IrWO5 (Amm2); HSE; density of states within about 0.2 eV of the Fermi energy 0.185 states/eV per atom
NaLiCrCl6 (P312); r2SCAN+U; electronic DOS at the Fermi energy 0.60 per eV per atom